Computed values

crystal	space group	system	method	remark	result	experiment
In2GeBi2	C2/m, #12	-	HSE	-	volume 28 Å³ per atom	-
TiSn2S3Se3	P3m1, #156	at p = 0.5 GPa	rVV10	-	lowest Γ-point phonon frequency excluding acoustic modes (imaginary reported as negative) 17.99 cm^-1	-
Hf3FeIr2	P4/mmm	+2.4% biaxial strain in the (001) plane	PET-OMat-S (machine-learned potential)	-	volume 17 Å³ per atom	-
Zn4P6S18	C2/m, #12	bromine incorporated on the sulfur sublattice (Br_S), Wyckoff 8j, x = 0.08, y = 0.35, z = 0.34	r2SCAN+rVV10 with HSE06 band edges	-	unpaired electron count at charge +1 0.00; unpaired electron count at charge 0 1; unpaired electron count at charge -1 0.00	-
AlAuCuZr	P-6m2, #187	-	r²SCAN	-	average QTAIM charge of Zr 1.68 e; average QTAIM charge of Cu -1.00 e; average QTAIM charge of Au -2.06 e; average QTAIM charge of Al 1.38 e	-
Th2Li2As3O	P4/nmm, #129	-	HSE	-	calculated energy gap 0.0 eV	-
PtTi3O	Cmcm, #63	-	r²SCAN	-	average atomic basin volume of titanium from Bader analysis 10.7 Å3; average atomic basin volume of platinum from Bader analysis 26.0 Å3; average atomic basin volume of oxygen from Bader analysis 10.1 Å3	-
LiCsSO4	Pnma, #62	nitrogen incorporated on the oxygen sublattice (N_O), 4c site (0.27, 0.25, 0.73), most favorable growth conditions for this defect	r2SCAN with HSE06 band edges	The perfect crystal gains by a distortion that a defect or a carrier set off in another calculation, so it is probably unstable at 0 K, and these numbers are for the undistorted form	energy of formation for net charge +1 with the electron chemical potential at the VBM 2.01 eV; energy of formation for net charge 0 with the electron chemical potential at the VBM 3.34 eV; energy of formation for net charge -1 with the electron chemical potential at the VBM 6.64 eV	-
Sc2ZrPd	P4/mmm	-	r²SCAN	-	modulus of rigidity 37.1 GPa; E-modulus 97.5 GPa; ν 0.31; crystal density 5.72 g cm⁻³; hydrostatic bulk modulus 84.7 GPa; A_U 0.38	-
Cu3(TeO3)2Cl2	C2/m	-	r2SCAN+rVV10	-	E_above_hull 21 meV/atom; E_coh 3.80 eV/atom; crystal density 4.75 g cm⁻³; E_form (SOC) -0.938 eV/atom	-
ScK2P2S7	P-1, #2	-	r2SCAN+rVV10	-	volume 25 Å³ per atom	-
chalcopyrite GaCuTe2	I-42d, #122	-	r²SCAN	-	Voigt–Reuss–Hill shear modulus 28.00 GPa; Hill Young's modulus E_H 71.70 GPa; c11 78.83 GPa; c12 42.52 GPa; c13 42.29 GPa; c33 77.63 GPa	Young's modulus = 60.4 GPa (chalcopyrite, ultrasound)
LaRhGa	P4/nmm	-	r²SCAN	-	R(450 nm) 50 %; R(550 nm) 54 %; R(633 nm) 53 %; R(650 nm) 54 %	-
TiThO4	I41/a, #88	-	HSE	-	calculated energy gap 5.4 eV	-
Ag3YLa	Cmcm, #63	-	r²SCAN	-	La-5d N(E_F) per eV per La atom 1.46; La-4f N(E_F) per eV per La atom 0.16; Y-4d N(E_F) per eV per Y atom 1.51; Ag-4d N(E_F) per eV per Ag atom 0.048	-
RaSrO4	C2/m, #12	-	r2SCAN + SOC	-	magnitude of the valence-band spin splitting 0.00 meV; VB spin-splitting coefficient α 0.00 eV Å; energy separation of the spin-split conduction bands 0.00 meV; linear spin-splitting coefficient of the conduction band 0.00 eV Å	-